First-principles data

Compound & Space group & Functional & Result \\
\hline
monoclinic Ag2Rh3O8 & C2/m & DFT (r2SCAN) & mean Bader basin volume (Ag) 18.1 Å³; mean Bader basin volume (Rh) 10.9 Å³; mean Bader basin volume (O) 11.7 Å³ \\
triclinic HgIn6Te4 & P-1 & r2SCAN+rVV10 & mean Bader basin volume (Hg) 31.7 Å³; mean Bader basin volume (In) 25.4 Å³; mean Bader basin volume (Te) 37.6 Å³ \\
orthorhombic CsYBeSe3 & Cmcm & r2SCAN+rVV10 & mean Bader basin volume (Cs) 37.5 Å³; mean Bader basin volume (Y) 14.7 Å³; mean Bader basin volume (Be) 2.7 Å³; mean Bader basin volume (Se) 38.9 Å³ \\
hexagonal Mg2IrAl & P63/mmc & DFT (r2SCAN) & mean Bader basin volume (Mg) 6.4 Å³; mean Bader basin volume (Ir) 46.9 Å³; mean Bader basin volume (Al) 10.0 Å³ \\
orthorhombic Ti3FeB7 & Cmcm & DFT (r2SCAN) & mean Bader basin volume (Ti) 8.8 Å³; mean Bader basin volume (Fe) 8.7 Å³; mean Bader basin volume (B) 8.4 Å³ \\
ErRhSn & P-62m & DFT (r2SCAN) & mean Bader basin volume (Er) 15.5 Å³; mean Bader basin volume (Rh) 23.0 Å³; mean Bader basin volume (Sn) 22.7 Å³ \\
monoclinic Sr3Ac2N4 & C2/m & DFT (r2SCAN) & mean Bader basin volume (Sr) 19.3 Å³; mean Bader basin volume (Ac) 30.7 Å³; mean Bader basin volume (N) 20.5 Å³ \\
orthorhombic KPd2F5 & Pnma & DFT (r2SCAN) & mean Bader basin volume (K) 20.2 Å³; mean Bader basin volume (Pd) 15.6 Å³; mean Bader basin volume (F) 14.0 Å³ \\
monoclinic HfZrNiSi2 & C2/m & DFT (r2SCAN) & mean Bader basin volume (Hf) 15.0 Å³; mean Bader basin volume (Zr) 13.7 Å³; mean Bader basin volume (Ni) 14.2 Å³; mean Bader basin volume (Si) 17.8 Å³ \\
cubic Ba2UCmO6 & Fm-3m & r2SCAN+U & mean Bader basin volume (Ba) 25.6 Å³; mean Bader basin volume (U) 14.8 Å³; mean Bader basin volume (Cm) 16.4 Å³; mean Bader basin volume (O) 15.4 Å³ \\
monoclinic Nb2PtTe6 & C2/m & r2SCAN+rVV10 & mean Bader basin volume (Pt) 23.2 Å³; mean Bader basin volume (Nb) 15.0 Å³; mean Bader basin volume (Te) 32.1 Å³ \\
monoclinic NiAu2InO6 & C2/c & r2SCAN+U & mean Bader basin volume (Ni) 8.2 Å³; mean Bader basin volume (Au) 16.1 Å³; mean Bader basin volume (In) 12.1 Å³; mean Bader basin volume (O) 11.0 Å³ \\
La4Y3Mg & P4/mmm & DFT (r2SCAN) & mean Bader basin volume (La) 36.3 Å³; mean Bader basin volume (Y) 35.0 Å³; mean Bader basin volume (Mg) 29.7 Å³ \\
monoclinic Sn4SiS6 & Cc & r2SCAN+rVV10 & mean Bader basin volume (Sn) 26.8 Å³; mean Bader basin volume (Si) 5.6 Å³; mean Bader basin volume (S) 30.8 Å³ \\
hexagonal SrNi3Au2 & P6/mmm & DFT (r2SCAN) & mean Bader basin volume (Sr) 17.1 Å³; mean Bader basin volume (Ni) 14.8 Å³; mean Bader basin volume (Au) 20.4 Å³ \\
PtInGa3 & P21/m & DFT (r2SCAN) & mean Bader basin volume (Pt) 22.3 Å³; mean Bader basin volume (In) 21.4 Å³; mean Bader basin volume (Ga) 16.0 Å³ \\